Calculated properties

RuTi<sub>2</sub>Sc (#71) | r2SCAN | ρλ along the worst axis: 17.7 ×10⁻¹⁶ Ω m²
Sn<sub>4</sub>ZnAg<sub>3</sub>Sr<sub>2</sub> (#115) | r2SCAN | ρλ along the worst axis: 34.6 ×10⁻¹⁶ Ω m²
Ag<sub>4</sub>Mg<sub>6</sub>Sr (#187) | r2SCAN | ρλ along the worst axis: 15.8 ×10⁻¹⁶ Ω m²
Ga<sub>3</sub>Rh<sub>2</sub>Hf<sub>3</sub> (#189) | r2SCAN | ρλ along the worst axis: 23.2 ×10⁻¹⁶ Ω m²
Rh<sub>9</sub>WNb<sub>2</sub> (#123) | r2SCAN | ρλ along the worst axis: 11.5 ×10⁻¹⁶ Ω m²
AgBaAs<sub>2</sub> (#63) | r2SCAN+rVV10 | ρλ along the worst axis: 191 ×10⁻¹⁶ Ω m²
MnYS<sub>3</sub> (#62) | r2SCAN | ρλ along the worst axis: 396 ×10⁻¹⁶ Ω m² | transport spin polarisation: 100 %
ZnFe<sub>4</sub>Hf<sub>5</sub> (#123) | r2SCAN | ρλ along the worst axis: 52.0 ×10⁻¹⁶ Ω m²
Al<sub>10</sub>Co<sub>2</sub>La (#63) | r2SCAN | ρλ along the worst axis: 34.5 ×10⁻¹⁶ Ω m²
Zn<sub>3</sub>CuZr (#11) | r2SCAN | ρλ along the worst axis: 25.8 ×10⁻¹⁶ Ω m²
InZn<sub>2</sub>Ca<sub>3</sub> (#65) | r2SCAN | ρλ along the worst axis: 14.2 ×10⁻¹⁶ Ω m²
Sn<sub>2</sub>Ag<sub>4</sub>Sr (#136) | r2SCAN | ρλ along the worst axis: 19.6 ×10⁻¹⁶ Ω m²
Al<sub>2</sub>ScY<sub>4</sub> (#166) | r2SCAN | ρλ along the worst axis: 21.8 ×10⁻¹⁶ Ω m² | transport spin polarisation: 13 %
SrFeSn3 (I4mm) | r2SCAN | ρλ along the worst axis: 25.1 ×10⁻¹⁶ Ω m² | transport spin polarisation: 45 %
RuMo<sub>4</sub>Zr<sub>9</sub> (#194) | r2SCAN | ρλ along the worst axis: 26.0 ×10⁻¹⁶ Ω m²
IrNi<sub>5</sub>Co<sub>6</sub> (#65) | r2SCAN | ρλ along the worst axis: 9.51 ×10⁻¹⁶ Ω m² | transport spin polarisation: 56 %
Mg<sub>2</sub>CaSr (#123) | r2SCAN | ρλ along the worst axis: 13.1 ×10⁻¹⁶ Ω m²
Fe<sub>2</sub>AsP (#26) | r2SCAN | ρλ along the worst axis: 164 ×10⁻¹⁶ Ω m²
SnSc<sub>6</sub>Ge<sub>2</sub>Te<sub>3</sub> (#12) | r2SCAN | ρλ along the worst axis: 70.7 ×10⁻¹⁶ Ω m²
Cu<sub>2</sub>CeSi<sub>2</sub> (#139) | r2SCAN | ρλ along the worst axis: 29.1 ×10⁻¹⁶ Ω m²
La<sub>6</sub>CN<sub>2</sub>F<sub>3</sub> (#12) | r2SCAN | ρλ along the worst axis: 42.5 ×10⁻¹⁶ Ω m²
Sr2InGa3 (Fmmm) | r2SCAN | ρλ along the worst axis: 34.3 ×10⁻¹⁶ Ω m²
AuPdY (#107) | r2SCAN | ρλ along the worst axis: 17.6 ×10⁻¹⁶ Ω m²
PbCa (#123) | r2SCAN | ρλ along the worst axis: 40.0 ×10⁻¹⁶ Ω m²